Simulation summary

Ag$_3$In$_3$SbSn [Pmm2] | GGA-PBEsol | volume of the conventional unit cell (Z = 1): 184.0 Å³ | volume per atom: 23.00 Å³
AlInSb$_2$ [P3m1] | GGA-PBEsol | volume of the conventional unit cell: 382.6 Å³ | number of atoms in the cell: 12 | volume per atom: 31.88 Å³
CaHf$_3$O$_9$Pb$_2$ [Cmmm] | BEEF-vdW | volume of the conventional unit cell (Z = 2): 427.2 Å³
CdHgI$_4$ [C2/m] | PET-MAD-S 1.6+D3(BJ) (machine-learned potential) | volume of the conventional unit cell: 432.7 Å³ | number of atoms in the cell: 12
Sb3GaSe4Te2 [Cm] | vdW-DF-C09 | volume of the conventional unit cell: 545.8 Å³ | number of atoms in the cell: 20
A15 AuTa$_3$ | GGA-PBEsol | volume of the conventional unit cell (Z = 2): 139.4 Å³
Mg$_2$NaZn$_2$ [I4/mmm] | DFT-LDA | volume of the conventional unit cell (10 atoms): 205.5 Å³ | volume per atom: 20.55 Å³
ThCr2Si2-type As$_2$BaRu$_2$ | r²SCAN | volume of the conventional unit cell: 215.2 Å³ | number of formula units Z: 2
Sr4Mn4Sn3Ge [I4mm] | GGA-PBEsol (remark: not the ground state) | volume of the conventional unit cell (24 atoms): 611.1 Å³
CoFe$_4$NiSn$_6$ [Immm] | GGA-PBEsol | volume of the conventional unit cell (24 atoms): 403.4 Å³
CuMg$_2$ [Fddd] | r2SCAN+rVV10 | volume of the conventional unit cell: 844.8 Å³ | number of atoms in the cell: 48 | volume per atom: 17.60 Å³
Ga$_6$VY$_2$ [P$\bar{3}$m1] | r²SCAN | volume of the conventional unit cell: 167.8 Å³ | number of atoms in the cell: 9